First-principles data

WSiSb in C2/m, No. 12 by PET-OMAD, quasi-harmonic to first order, at constant pressure (on a structure that the potential relaxed and DFT didn't) → C_p at room temperature (MLIP) 69.6 J/(mol K)